Computed values

Crystal	Space group	Theory	Remark	Result
AgNaK₄Cl₆	Cmmm, orthorhombic	PBE	-	cell volume V 701.3 Å³; number of atoms in the cell 24
ZnCd₂MgTe₄	Cm, monoclinic	MACE-MPA-0+D3(BJ) (machine-learned potential)	-	cell volume V (16 atoms) 526.8 Å³
Au5Ag4Al	P4/mmm	PBEsol	-	cell volume V (Z = 1) 165.9 Å³
SnSc₃C	Pm-3m, cubic	PBE	-	cell volume V (Z = 1) 93.26 Å³
CsCl-type RuAl	-	PBEsol	-	cell volume V (2 atoms) 26.34 Å³
Sc₃P₂Te	P-3m1, trigonal	r2SCAN	-	cell volume V (Z = 1) 124.9 Å³
Sr₁₀N₄SeS₃	P1, triclinic	PET-OMAD-S (machine-learned potential)	-	cell volume V (18 atoms) 445.6 Å³
Si₄GeC₃	P-43m, cubic	PBE	-	cell volume V (8 atoms) 103.6 Å³
InBr	Cmcm, orthorhombic	BLYP	it relaxed far from the starting structure	cell volume V (Z = 4) 549.9 Å³
AlMg₇SbTe₇	Pmm2, orthorhombic	r2SCAN+rVV10	-	cell volume V 525.3 Å³; number of formula units Z 1
TiGeO₄	Pmn2₁, orthorhombic	rigid-ion Morse (force field)	-	cell volume V (Z = 2) 119.1 Å³
TlLiF₄	R-3m, rhombohedral	PBE	-	cell volume V (hexagonal axes) 232.6 Å³; number of formula units Z 3